Simulation summary

[PBEsol] tetragonal LiNi₂B₂ in P4/mbm: calculated electronic band gap = 0.00 eV
[HSE06] monoclinic C₄H₇KO₆ in Cc: calculated electronic band gap = 6.36 eV
[r2SCAN] tetragonal Y₂Ni₄AsP₃ in P4̄m2: C11 = 216 GPa, C12 = 105 GPa, C13 = 119 GPa, C33 = 232 GPa, C44 = 83.2 GPa, C66 = 54.0 GPa
[r2SCAN] tetragonal TiTaN₂ in P4/mmm, (210) surface: surface energy σ = 1.78 J/m2
[r2SCAN] monoclinic CrSnO₄ in P2₁/c: site-resolved magnetic moment (Cr) = 1.79 μB
[r2SCAN] orthorhombic LaRh₂Si in Cmcm: maximum ρλ over the transport axes = 33.6 ×10⁻¹⁶ Ω m²
[r²SCAN+U+rVV10] rhombohedral BiFeO3 in R3c: modulus of rigidity (G) = 50 GPa, modulus of elasticity = 132 GPa
[r2SCAN] orthorhombic BaPdAg₂ in Cmcm: interband part of Im ε(ω) at a photon energy of 0.5 eV = 33, interband part of Im ε(ω) at a photon energy of 0.75 eV = 36, interband part of Im ε(ω) at a photon energy of 1 eV = 31, interband part of Im ε(ω) at a photon energy of 1.25 eV = 18, interband part of Im ε(ω) at a photon energy of 1.5 eV = 13, interband part of Im ε(ω) at a photon energy of 2 eV = 9.5
[r²SCAN+rVV10] BiScO₃(010) with a TaC(100) overlayer (remark: this method failed a lab check: work of separation): work of interfacial separation = 2.11 J/m2
[r2SCAN] monoclinic Y₂Cr₂C₃ in C2/m, (001) surface, Y termination above C: surface energy σ = 1.51 J/m2
[r2SCAN] SrPt2Al2 in I4/mmm: density of states at the Fermi level with spin-orbit coupling = 0.42 per eV per atom
[PBEsol+D3] alpha-tetrafluoromethane in C2/c, pressure: 4 GPa: calculated lowest direct band-gap energy E_dir = 11.04 eV
[r2SCAN] orthorhombic AgCu₂Bi in Pmmn, lattice fixed to that of InCu₂Bi: lowest zone-center optical phonon frequency (negative if imaginary) = 24.55 cm-1
[PBEsol] tetragonal PbCu₁₆Be₇Ge₇SiSe₃₂ in P4̄2m: net spin moment = 0.00 μB/atom
[r2SCAN] tetragonal Pd₄CuGaP in P4/mmm: N(E_F) = 0.35 per eV per atom
[r²SCAN+rVV10] CrMo2Te4Se2 in R3m: N(E_F) = 0.25 per eV per atom